According to r2SCAN, RhPt2Ge2 (P-3m1) has a min. optical phonon freq. at Γ (imag. as negative) of 46.16 cm⁻¹.

According to r2SCAN, Sr2Pt4Zn3Sn (P-4m2) has a V/N of 20.3 A^3/atom.

According to r2SCAN, Ni2Cu3 (R-3m) has a plasma energy ħω_p of 5.70 eV, an RMS Fermi velocity of 3.93 ×10⁵ m/s, an electrical resistivity times electron MFP of 7.56 ×10⁻¹⁶ Ω m², a lowest plasma frequency ωp of 4.40 eV, a largest principal value of ωp of 6.25 eV and a ρ × λ (best axis) of 6.16 ×10⁻¹⁶ Ω m².

At the r2SCAN level, Mg2Pd3Zn4 (C2/m) shows an absorptive part of the interband relative permittivity at 3 eV of 9.4 and an absorptive part of the interband relative permittivity at 5 eV of 5.9.

According to r2SCAN+U shifted to the HSE06 gap, LiFeV(PO4)2F2 (P1) has a photon energy at which the direct absorption coefficient reaches 1 μm⁻¹ of 3.19 eV, a calculated absorption threshold measured from the band-gap energy of 0.10 eV, a photon energy at which the direct absorption coefficient reaches 10 μm⁻¹ of 3.90 eV, a coefficient of direct absorption for 589 nm light of 0.00 per μm and an ideal solar cell efficiency η (thickness L = 0.5 μm, direct absorption) of 1.9 %.

At the LDA level, NbCu8 (I4/mmm) (in the unit cell of NbRh8) shows an average DOS within approximately ±0.2 eV of the Fermi level of 0.734 states/eV per atom.

According to r2SCAN+rVV10, a disordered solid solution of HgTe1−xSx (x = 0.257) (F-43m) has an average first-neighbour Hg–Te interatomic distance of 2.82 angstrom and an average first-neighbour Hg–S interatomic distance of 2.59 angstrom.

According to r2SCAN, Mn2Co12Ir12B (P3) (remark: the magnetic order is undecided) has a maximum local moment m_max of 3.64 Bohr magnetons, a magnetisation μ0M of 0.95 T, a magnitude of the spin polarization at the Fermi level of 42 % and a min(E_non-FM) − EFM of -42 meV per magnetic atom.

According to r2SCAN, La2RhPt3Sb4 (P-4m2) has a V/N of 22.8 A^3/atom.

According to r2SCAN+rVV10 with HSE06 band edges, a nitrogen monovacancy in C6H4Ag2N8 (Pna21) (Wyckoff 4a, (x, y, z) = (0.15, 0.28, 0.47), μi fixed by the compound's decomposition products) (remark: further charges may be stable; Its formation energy is below zero at every Fermi level, so either the crystal takes up this defect in bulk, or a competing phase that would limit it isn't listed) has a formation energy with the Fermi level at midgap of -1.14 eV.

At the r2SCAN+rVV10 shifted to the HSE06 gap level, Na3Y3NpSe8 (R-3m) shows a calculated absorption threshold measured from the band-gap energy of 0.14 eV, a photon energy at which the direct absorption coefficient reaches 10 μm⁻¹ of 3.17 eV, a coefficient of direct absorption for 589 nm light of 0.00 per μm and an ideal solar cell efficiency η (thickness L = 0.5 μm, direct absorption) of 9.8 %.

At the PET-MAD-S 1.6 (machine-learned potential) level, Ca4AsSeSCl (I-4m2) (ε = +1% along [100], all other strain components zero) shows a strain energy per atom of 0.878 meV/atom and a uniaxial stress (+ tensile, − compressive) of 1.071 GPa.